Cd2Cu3Si (space group P63/mmc, #194) by r2SCAN → unit cell volume 175.3 Å³, number of formula units Z 2
Mg2NbN3 (space group C2/c, #15) by PBEsol → unit cell volume 292.5 Å³, number of atoms in the cell 24, volume per atom 12.19 Å³
Ru7Al (space group P-6m2) by r2SCAN → unit cell volume (8 atoms) 108.7 Å³
B2 PdBe (space group Pm-3m) by PBE → unit cell volume (Z = 1) 22.64 Å³
InCuS2 (space group P3m1, #156) by r2SCAN → unit cell volume (4 atoms) 77.28 Å³
AgUOsO6 (space group P21, #4) by r2SCAN+U → unit cell volume 247.5 Å³, number of formula units Z 2
hcp Zn by AM05 → unit cell volume (2 atoms) 28.44 Å³, volume per atom 14.22 Å³
Hf8C4N (space group R-3m, #166) by PBEsol → unit cell volume (hexagonal axes) 572.8 Å³, number of formula units Z 3
MgBeSi2C3 (space group P63/mmc, #194) by r2SCAN → unit cell volume 135.1 Å³, number of atoms in the cell 14, volume per atom 9.650 Å³
CaAg2SiTe4 (space group I-42m) by r2SCAN+rVV10 → unit cell volume (Z = 2) 517.0 Å³, volume per atom 32.31 Å³
ScZrSi4 (space group F-43m, #216) by r2SCAN+SOC → unit cell volume 365.9 Å³, number of formula units Z 4, volume per atom 15.24 Å³
CuAsTe3 (space group Cmc21, #36) by MACE-MPA-0 (machine-learned potential) → unit cell volume (Z = 4) 577.6 Å³
Ti2Ru3RhAl2 (space group I-4m2, #119) by AM05 → unit cell volume (16 atoms) 217.4 Å³
NbW3 (space group Pm-3n, #223) by revTPSS → unit cell volume (8 atoms) 130.7 Å³
MgLi2 (space group Fd-3m, #227) by PBEsol → unit cell volume 471.7 Å³, number of atoms in the cell 24
Ba2AgAs (space group R3m, #160) by WC → unit cell volume (hexagonal axes, Z = 3) 450.7 Å³
Li3YSc2S3Te3 (space group P31m) by MS2 → unit cell volume (12 atoms) 295.6 Å³
Ca2Co14B (space group P42/mnm, #136) by r2SCAN → unit cell volume 861.6 Å³, number of atoms in the cell 68
ScGa2N3 (space group Imm2, #44) by PBEsol → unit cell volume 147.6 Å³, number of atoms in the cell 12
ordered Ga0.5Al0.5N (space group P4/nmm, #129) by PBEsol → unit cell volume (8 atoms) 70.91 Å³, volume per atom 8.863 Å³
BaB4N5H (space group Pnma, #62) by r2SCAN → unit cell volume 571.1 Å³, number of atoms in the cell 44, volume per atom 12.98 Å³
Si3C (space group R3m, #160) by PBE → unit cell volume (hexagonal axes) 178.9 Å³, number of atoms in the cell 12, volume per atom 14.91 Å³
WZrSTe3 (space group P3m1, #156) by rVV10 → unit cell volume 157.6 Å³, number of atoms in the cell 6
CdZnSnO4 (space group Pmma, #51) by r2SCAN → unit cell volume 179.5 Å³, number of formula units Z 2, volume per atom 12.82 Å³
WPd14Cu (space group P4/mmm) by r2SCAN → unit cell volume 235.7 Å³, number of atoms in the cell 16
V2SiB2 (space group Cmmm) by r2SCAN → unit cell volume 95.70 Å³, number of atoms in the cell 10, volume per atom 9.570 Å³
Cu2GaAlS4 (space group I-4) by r2SCAN+rVV10 → unit cell volume 292.5 Å³, number of atoms in the cell 16
NiAsSe3 (space group C2/m) by rev-vdW-DF2 → unit cell volume 418.3 Å³, number of atoms in the cell 20
ScIrFeB2 (space group I-4m2) by PBEsol → unit cell volume (Z = 2) 111.4 Å³
Ta4CoC2 (space group Cmcm, #63) by revTPSS → unit cell volume (Z = 4) 363.7 Å³
Ba3Zn2As4 (space group C2/m) by r2SCAN → unit cell volume 506.9 Å³, number of atoms in the cell 18, volume per atom 28.16 Å³
LiTaO3 (space group R-3c, #167) by SevenNet-0 (machine-learned potential) → unit cell volume (hexagonal axes, 30 atoms) 328.8 Å³